Simulation summary

orthorhombic MoSi$_6$Zr$_2$(0 0 1) surface in C222, t$_{film}$ = 20.0 Å
functional: HSE06
calculated bandgap energy: 0.00 eV

monoclinic Co$_6$FeZr$_2$ in C2/m
functional: HSE06
calculated bandgap energy: 0.00 eV